First-principles data

Rh2LaLiAs2 (P-3m1, no. 164) / r²SCAN / shear modulus: 57 GPa / Young's modulus (Y): 147 GPa
C10H28Cl2N2O2S2 (P-1, no. 2) / r2SCAN+rVV10 / shear modulus: 6.0 GPa / Young's modulus (Y): 15.9 GPa / Poisson ratio: 0.32 / density: 1.40 g/cc / bulk modulus under hydrostatic loading: 13.9 GPa / universal anisotropy factor A_U: 1.1
CoScC (P42/mmc, no. 131) / r²SCAN / shear modulus: 74.2 GPa / Young's modulus (Y): 191 GPa / Poisson ratio: 0.29 / density: 4.93 g/cc / bulk modulus under hydrostatic loading: 147 GPa / universal anisotropy factor A_U: 1.5
ClO3Sc4Ge4F27 (P1, no. 1) / r2SCAN+rVV10 / shear modulus: 22 GPa / Young's modulus (Y): 54 GPa